Calculations on tetragonal ordered Sc0.5In0.5N in P4/mmm, No. 123 (+1.8% shear, axes [001] and [110]) with PBEsol yield a longitudinal wave speed c_L in a polycrystal of 7.367 km/s, a transverse acoustic velocity v_T in polycrystalline form of 4.294 km/s and an elastic-constant Debye temperature T_D of 621.6 K.